1. Ca2Pd5Au12 intermetallic [R-3m], (10-11) facet: RPBE (remark: on (10−11), next to Pd) barrier to splitting gaseous H2 in RPBE 0.194 eV, barrier to splitting adsorbed H2 in RPBE 0.39 eV, transition-state energy for splitting H2 in RPBE 0.19 eV